Simulation summary

When Ti10Ge3Si3 (space group No. 189) is calculated with r²SCAN, the imaginary dielectric function ε2 (interband only) at 3 eV is 10 and the imaginary dielectric function ε2 (interband only) at 5 eV is 8.9. We ran r²SCAN on the (011) surface of TlCuHfSe3 (space group Cmcm) (ending in Cu over Se) and found that its specific surface energy is 0.3 J/m².